First-principles data

Task: estimate the r2SCAN+rVV10 with HSE06 band edges result for P-3m1 La2O3(0001) on C2/m HgCdO2(11-1).
Answer: barrier height for holes going from La2O3 to HgCdO2 -0.101 eV and barrier height for electrons going from HgCdO2 to La2O3 3.32 eV

Task: estimate the r²SCAN result for the (10-11) face of Zn3RuSc2 [R-3m] (terminated by RuZn2 over Sc).
Answer: work function φ 4.54 eV

Q: What does r²SCAN give for KTlO2 [R-3m]?
A: The main component Vzz of the EFG tensor at O is -3.46 ×10²¹ V/m², the O-site field-gradient asymmetry parameter is 0.00, the abs(CQ) for O is 2.14 MHz and the highest O NQR frequency is 0.642 MHz.

Q: What does GGA-PBEsol give for Mo14NbTi [Cmmm]?
A: The D(E) averaged from about 0.4 eV below to about 0.4 eV above EF is 0.589 states/eV per atom.